Within r2SCAN, GdSc(BO$_{3}$)$_{2}$ (R-3, No. 148) is found to have a VBM offset between the two spin channels of 0.18 eV and a fully spin-polarised energy range at the bottom of the conduction band of 0.42 eV. Fe$_{5}$W(PO$_{4}$)$_{6}$ (P1, No. 1) was studied in r²SCAN+U, where its VBM offset between the two spin channels equals 1.09 eV and its fully spin-polarised energy range at the bottom of the conduction band equals 0.21 eV. CsPuSnCl$_{6}$ (P312, No. 149) was studied in r²SCAN+U, where its VBM offset between the two spin channels equals 0.53 eV and its fully spin-polarised energy range at the bottom of the conduction band equals 1.64 eV. Within r²SCAN+U, RbTlUBr$_{6}$ (P-31c, No. 163) is found to have a VBM offset between the two spin channels of 0.67 eV and a fully spin-polarised energy range at the bottom of the conduction band of 0.98 eV. Within r²SCAN+U, Na$_{3}$LiNiSeO$_{6}$ (C2, No. 5) is found to have a VBM offset between the two spin channels of 0.44 eV and a fully spin-polarised energy range at the bottom of the conduction band of 0.08 eV. Within r²SCAN+rVV10, C10H10Br6CuN2 (P-1) is found to have a VBM offset between the two spin channels of 0.06 eV and a fully spin-polarised energy range at the bottom of the conduction band of 1.42 eV. Li$_{4}$CuMn$_{3}$(PO$_{4}$)$_{4}$ (Pm, No. 6) was studied in r²SCAN+U, where its VBM offset between the two spin channels equals 0.49 eV and its fully spin-polarised energy range at the bottom of the conduction band equals 3.44 eV. FeV$_{5}$O$_{12}$ (P1, No. 1) was studied in r²SCAN+U, where its VBM offset between the two spin channels equals 0.86 eV and its fully spin-polarised energy range at the bottom of the conduction band equals 0.32 eV. rhombohedral CsNa2CeI6 (R3) was studied in r²SCAN+U, where its VBM offset between the two spin channels equals 0.45 eV and its fully spin-polarised energy range at the bottom of the conduction band equals 0.89 eV. Within r²SCAN+U, MgMn$_{6}$SiO$_{12}$ (I4$_{1}$/acd, No. 142) is found to have a VBM offset between the two spin channels of 1.50 eV and a fully spin-polarised energy range at the bottom of the conduction band of 1.78 eV. Y$_{6}$NpO$_{12}$ (R-3, No. 148) was studied in r²SCAN+U, where its VBM offset between the two spin channels equals 0.01 eV and its fully spin-polarised energy range at the bottom of the conduction band equals 0.12 eV.